DFT results

PBE0 gives LiFe2CrO4 [C2] a total magnetization of 0.00 μB per formula unit.